## Ba24Mn7SiO40 (I-4m2, no. 119)
HSE06 results
volume of the unit cell: 2477 Å³
number of atoms in the cell: 144
volume per atom: 17.20 Å³

## intermetallic NbPt2 (Immm, no. 71)
r2SCAN results
unit cell volume: 94.95 Å³
number of formula units Z: 2

## Eu3TcO6 (europium technetium oxide) (R-3, no. 148)
r2SCAN results
volume of the conventional unit cell (hexagonal axes): 897.0 Å³
number of formula units Z: 6

## Cr3O5 (chromium oxide) (C2/c, no. 15)
r2SCAN+U results
unit cell volume (32 atoms): 316.2 Å³

## Mn2Ru5RhGa4 (Cm)
r2SCAN results
remark: not the ground state
volume of the conventional unit cell (24 atoms): 322.5 Å³

## Hf4PtPd (P4/mmm)
MACE-MPA-0 (machine-learned potential) results
unit cell volume: 116.6 Å³
number of atoms in the cell: 6

## Sr6SnO8 (strontium tin oxide) (Fm-3m, no. 225)
r2SCANh results
volume of the unit cell (60 atoms): 1035 Å³
volume per atom: 17.25 Å³

## cubic double perovskite ScPb2TaO6
BEEF-vdW results
unit-cell volume: 556.4 Å³
number of atoms in the cell: 40

## MgTe2 (magnesium telluride) (Pnnm, no. 58)
r2SCAN results
volume of the conventional unit cell (6 atoms): 183.2 Å³

## Fe4Co8Al3Si (iron cobalt aluminum silicide) (Pm-3m, no. 221)
PET-OMat-S (machine-learned potential) results
unit cell volume (16 atoms): 183.2 Å³

## Cd31Be8NbTe40 (cadmium beryllium niobium telluride) (P1, no. 1)
r2SCAN+rVV10 results
conventional cell volume: 2532 Å³
number of atoms in the cell: 80
volume per atom: 31.65 Å³

## Zn6HgTe7 (zinc mercury telluride) (R3m, no. 160)
LDA results
cell volume V (hexagonal axes): 1203 Å³
number of formula units Z: 3